DFT-r2SCAN predicts that CoSbSe (P213, No. 198) has a bulk modulus B of 110 GPa.
r²SCAN+U predicts that NiGa2CrO6 (C2/c, No. 15) has a bulk modulus B of 180 GPa.
DFT-r2SCAN gives NbSiO4 (I41/amd, No. 141) a bulk modulus B of 218 GPa.
DFT-r2SCAN gives Ba2MnTeO6 (Fm-3m) a bulk modulus B of 131 GPa.